At the DFT (PBEsol) level, rhombohedral LaKS<sub>2</sub> (R-3m) shows a conventional cell volume (hexagonal axes, 12 atoms) of 338.1 Å³. According to DFT (r2SCAN), orthorhombic Cu<sub>3</sub>La<sub>2</sub>Sr<sub>10</sub>O<sub>6</sub>N<sub>6</sub> (Immm) has a unit cell volume of 956.9 Å³, a number of atoms in the cell of 54 and a volume per atom of 17.72 Å³. According to CHGNet 0.3.0 (machine-learned potential), monoclinic NbIn<sub>2</sub>SbO<sub>8</sub> (P2) has a unit cell volume (Z = 1) of 151.4 Å³. At the DFT (r2SCAN) level, orthorhombic ZrZnLi<sub>2</sub>O<sub>4</sub> (Imm2) shows a conventional cell volume of 159.7 Å³ and a number of formula units Z of 2. At the DFT (PBEsol) level, monoclinic Cu<sub>2</sub>Pt (P2<sub>1</sub>/m) shows a unit cell volume of 76.99 Å³ and a number of formula units Z of 2. According to DFT (PBEsol), orthorhombic ZrGeSi<sub>2</sub>O<sub>8</sub> (Cmm2) has a cell volume (24 atoms) of 226.4 Å³. According to hybrid DFT (HSE06), cubic InMn<sub>4</sub>Nb (F-43m) has a volume of the unit cell (24 atoms) of 432.0 Å³ and a volume per atom of 18.00 Å³. At the DFT (r2SCAN) level, orthorhombic GaInRb<sub>2</sub>H<sub>4</sub> (Amm2) shows a unit cell volume of 350.4 Å³, a number of formula units Z of 2 and a volume per atom of 21.90 Å³.